At the r²SCAN level, Pd3GeSe5 (space group R3) shows a density of states within about 0.2 eV of the Fermi level of 0.342 states/eV per atom.
At the r²SCAN level, Co5W (space group Cmmm) ((001)-plane biaxial strain: +1.2%) shows a density of states within about 0.2 eV of the Fermi level of 0.843 states/eV per atom, a spin polarisation near the Fermi level of -52.64 % and a largest spin moment on one atom of 1.622 μB.
According to LDA, Ti5WC3 (space group P3m1) (remark: doubtful) has a density of states within about 0.2 eV of the Fermi level of 0.836 states/eV per atom.
At the PBEsol level, Cr2TiB4 (space group Immm) (remark: doubtful: the average over energy may be far from the value at the Fermi level itself, and can even change the other way) shows a density of states within about 0.2 eV of the Fermi level of 0.569 states/eV per atom.
According to r²SCAN, a (110) film of Zn4Ca5Ge (film thickness ~10 Å, plane indexed on the ordered lattice, Li replacing the outermost Ca atoms) has a density of states within about 0.2 eV of the Fermi level of 0.431 states/eV per atom.
According to PBEsol, the (10-10) surface of Hf6VAs2 (space group P-62m) (12.7 Å film) has a density of states within about 0.2 eV of the Fermi level of 0.934 states/eV per atom.
At the HSEsol level, TaPt2 (space group Immm) shows a density of states within about 0.2 eV of the Fermi level of 0.402 states/eV per atom and a mean Fermi velocity of 7.716 10⁵ m/s.
At the r²SCAN level, the CoHfGe (001) surface (space group Pnma) (slab thickness = 10.7 Å) shows a density of states within about 0.2 eV of the Fermi level of 0.849 states/eV per atom.
According to r²SCAN, the Hf2MgC (11-20) surface (space group R3m) (slab thickness = 4.9 Å) has a density of states within about 0.2 eV of the Fermi level of 0.989 states/eV per atom.
According to GAM, Ag2GeSe2Te (space group Imm2) has a density of states within about 0.2 eV of the Fermi level of 0.071 states/eV per atom.
At the r²SCAN level, AlB4N3P2 (space group Cm) shows a density of states within about 0.2 eV of the Fermi level of 0.109 states/eV per atom, a shear modulus (Hill average) of 127.0 GPa, a Young's modulus (Hill average) of 309.5 GPa, a Poisson's ratio (Hill average) of 0.218, a longitudinal speed of sound in a polycrystal of 10.45 km/s and a transverse speed of sound in a polycrystal of 6.270 km/s.
At the PBEsol level, AuPTe (space group Cm) (-1.2% uniaxial strain along [010]) (remark: doubtful: the k-mesh, or the interpolation on it, may be too coarse) shows a density of states within about 0.2 eV of the Fermi level of 0.312 states/eV per atom.
According to r²SCAN, the PdCeSb (11-20) surface (space group P63/mmc) (slab thickness = 9.1 Å) has a density of states within about 0.2 eV of the Fermi level of 0.605 states/eV per atom, a spin polarisation near the Fermi level of 93.65 % and a largest spin moment on one atom of 1.032 μB.
According to PBEsol, AgPtIr2Mo4 (space group Pmm2) ((001)-plane biaxial strain: +0.75%) has a density of states within about 0.2 eV of the Fermi level of 0.576 states/eV per atom, an energy relative to the unstrained cell of 2.951 meV/atom and a mean in-plane stress, positive in tension of 4.385 GPa.
According to LDA, bcc Ta ((111)-plane biaxial strain: -0.5%) has a density of states within about 0.2 eV of the Fermi level of 1.380 states/eV per atom, a mean Fermi velocity of 5.898 10⁵ m/s, a Drude plasma energy (mean over directions) of 8.999 eV, a Drude plasma energy (in the basal plane) of 8.998 eV, a Drude plasma energy (along c) of 9.001 eV and a resistivity times mean free path, ρλ (mean over directions) of 4.147 10⁻¹⁶ Ω m². Measurements on unstrained Ta (Im-3m) find a plasma energy of 6.2 eV.
At the PBEsol level, Cr2MoC (space group Cmcm) (-0.75% uniaxial strain parallel to [100]) shows a density of states within about 0.2 eV of the Fermi level of 0.719 states/eV per atom, an energy relative to the unstrained cell of 0.667 meV/atom and a uniaxial stress, positive in tension of -2.617 GPa.